{"compound": "a-Si₄N₂O₅", "method": "r2SCAN+rVV10", "remark": "a learned potential made the glass; the cells have voids", "harmonic specific heat at 100 K [J/g·K]": 0.225, "harmonic specific heat at 150 K [J/g·K]": 0.376, "harmonic specific heat at 200 K [J/g·K]": 0.507, "harmonic specific heat at 250 K [J/g·K]": 0.621, "harmonic specific heat at 300 K [J/g·K]": 0.717, "harmonic specific heat at 400 K [J/g·K]": 0.865}
{"compound": "amorphous germanium-antimony-tellurium (36 at.% Ge, 32 at.% Sb and 32 at.% Te)", "method": "r2SCAN+rVV10", "remark": "a learned potential made the glass", "harmonic specific heat at 100 K [J/g·K]": 0.182, "harmonic specific heat at 150 K [J/g·K]": 0.207, "harmonic specific heat at 200 K [J/g·K]": 0.219, "harmonic specific heat at 250 K [J/g·K]": 0.224, "harmonic specific heat at 300 K [J/g·K]": 0.227, "harmonic specific heat at 400 K [J/g·K]": 0.231}
{"compound": "a-Al-Mg-Si-O (cation ratio Al:Mg:Si = 68:23:9)", "method": "r2SCAN+rVV10", "remark": "a learned potential made the glass", "harmonic specific heat at 100 K [J/g·K]": 0.240, "harmonic specific heat at 150 K [J/g·K]": 0.418, "harmonic specific heat at 200 K [J/g·K]": 0.574, "harmonic specific heat at 250 K [J/g·K]": 0.701, "harmonic specific heat at 300 K [J/g·K]": 0.802, "harmonic specific heat at 400 K [J/g·K]": 0.940}
{"compound": "amorphous germanium-tellurium-selenium (40 at.% Ge, 45 at.% Te and 15 at.% Se)", "method": "r2SCAN+rVV10", "remark": "a learned potential made the glass", "harmonic specific heat at 100 K [J/g·K]": 0.194, "harmonic specific heat at 150 K [J/g·K]": 0.222, "harmonic specific heat at 200 K [J/g·K]": 0.235, "harmonic specific heat at 250 K [J/g·K]": 0.241, "harmonic specific heat at 300 K [J/g·K]": 0.245, "harmonic specific heat at 400 K [J/g·K]": 0.249}
{"compound": "a-Zr-Hf-Ti-La-O (cation ratio Zr:Hf:Ti:La = 39:35:17:9)", "method": "r2SCAN+rVV10", "remark": "a learned potential made the glass", "harmonic specific heat at 500 K [J/g·K]": 0.439, "harmonic specific heat at 600 K [J/g·K]": 0.454}
{"compound": "iron-aluminum-cobalt-boron metallic glass (45 at.% Fe, 20 at.% Al, 20 at.% Co and 15 at.% B)", "method": "r²SCAN", "remark": "a learned potential made the glass", "harmonic specific heat at 100 K [J/g·K]": 0.242, "harmonic specific heat at 150 K [J/g·K]": 0.352, "harmonic specific heat at 200 K [J/g·K]": 0.419, "harmonic specific heat at 250 K [J/g·K]": 0.460, "harmonic specific heat at 300 K [J/g·K]": 0.487, "harmonic specific heat at 400 K [J/g·K]": 0.519}
{"compound": "a-Hf₁₉.₃Ba₉.₃Si₇Zr₃.₁O₄₇.₈N₁₃.₅", "method": "r2SCAN+rVV10", "remark": "a learned potential made the glass", "harmonic specific heat at 100 K [J/g·K]": 0.140, "harmonic specific heat at 150 K [J/g·K]": 0.198, "harmonic specific heat at 200 K [J/g·K]": 0.243, "harmonic specific heat at 250 K [J/g·K]": 0.277, "harmonic specific heat at 300 K [J/g·K]": 0.303, "harmonic specific heat at 400 K [J/g·K]": 0.337}
{"compound": "a-SiN₀.₄₉₃ (density 2.723 g/cm³)", "method": "r2SCAN+rVV10", "remark": "a learned potential made the glass", "harmonic specific heat at 100 K [J/g·K]": 0.230, "harmonic specific heat at 150 K [J/g·K]": 0.391, "harmonic specific heat at 200 K [J/g·K]": 0.524, "harmonic specific heat at 250 K [J/g·K]": 0.629, "harmonic specific heat at 300 K [J/g·K]": 0.711, "harmonic specific heat at 400 K [J/g·K]": 0.824}
{"compound": "Ta₇C₃ metallic glass", "method": "r²SCAN", "remark": "a learned potential made the glass", "harmonic specific heat at 100 K [J/g·K]": 0.100, "harmonic specific heat at 150 K [J/g·K]": 0.124, "harmonic specific heat at 200 K [J/g·K]": 0.140, "harmonic specific heat at 250 K [J/g·K]": 0.151, "harmonic specific heat at 300 K [J/g·K]": 0.160, "harmonic specific heat at 400 K [J/g·K]": 0.171}
{"compound": "amorphous Ge28Te62Se10", "method": "r2SCAN+rVV10", "remark": "a learned potential made the glass", "harmonic specific heat at 500 K [J/g·K]": 0.230, "harmonic specific heat at 600 K [J/g·K]": 0.230}
{"compound": "amorphous tungsten-zirconium-nitrogen (56 at.% W, 5 at.% Zr and 39 at.% N)", "method": "r²SCAN", "remark": "a learned potential made the glass", "harmonic specific heat at 500 K [J/g·K]": 0.203, "harmonic specific heat at 600 K [J/g·K]": 0.208}
{"compound": "a-In-Si-Ge-O (cation ratio In:Si:Ge = 72:22:6)", "method": "r2SCAN+rVV10", "remark": "a learned potential made the glass", "harmonic specific heat at 100 K [J/g·K]": 0.179, "harmonic specific heat at 150 K [J/g·K]": 0.260, "harmonic specific heat at 200 K [J/g·K]": 0.323, "harmonic specific heat at 250 K [J/g·K]": 0.370, "harmonic specific heat at 300 K [J/g·K]": 0.406, "harmonic specific heat at 400 K [J/g·K]": 0.455}
{"compound": "amorphous Si73Y27 oxynitride with 48% N", "method": "r2SCAN+rVV10", "remark": "a learned potential made the glass", "harmonic specific heat at 500 K [J/g·K]": 0.752, "harmonic specific heat at 600 K [J/g·K]": 0.797}
{"compound": "amorphous Mg/Ta-doped Al₂O₃ (14 cation % Mg and 6 cation % Ta)", "method": "r2SCAN+rVV10", "remark": "a learned potential made the glass", "harmonic specific heat at 100 K [J/g·K]": 0.207, "harmonic specific heat at 150 K [J/g·K]": 0.359, "harmonic specific heat at 200 K [J/g·K]": 0.493, "harmonic specific heat at 250 K [J/g·K]": 0.603, "harmonic specific heat at 300 K [J/g·K]": 0.689, "harmonic specific heat at 400 K [J/g·K]": 0.807}